First-principles data

Mn2Pd8In (C2/m) | DFT (r2SCAN) (remark: metallic, and in good metals electrons carry most of the heat) | bulk modulus divided by modulus of rigidity 2.85 | compressional wave velocity 4.67 km s⁻¹ | v_t 2.28 km s⁻¹ | average sound velocity 2.56 km s⁻¹ | Debye temp. 307 K | minimum lattice thermal conductivity 0.83 W/(m K)
Cu₄(NH₃)(CN₂)₂ (P6₃mc) | DFT (r2SCAN) | bulk modulus divided by modulus of rigidity 2.80 | compressional wave velocity 4.14 km s⁻¹ | v_t 2.03 km s⁻¹ | average sound velocity 2.28 km s⁻¹ | Debye temp. 309 K | minimum lattice thermal conductivity 0.94 W/(m K)
NaNp2F9 (Pnma) | DFT (r2SCAN) | bulk modulus divided by modulus of rigidity 2.31 | compressional wave velocity 4.32 km s⁻¹ | v_t 2.26 km s⁻¹ | average sound velocity 2.53 km s⁻¹ | Debye temp. 314 K | minimum lattice thermal conductivity 0.85 W/(m K)
Y₂RhCu₂ (C2/m) | DFT (r2SCAN) (remark: metallic, and in good metals electrons carry most of the heat) | bulk modulus divided by modulus of rigidity 3.35 | compressional wave velocity 4.19 km s⁻¹ | v_t 1.93 km s⁻¹ | average sound velocity 2.18 km s⁻¹ | Debye temp. 240 K | minimum lattice thermal conductivity 0.62 W/(m K)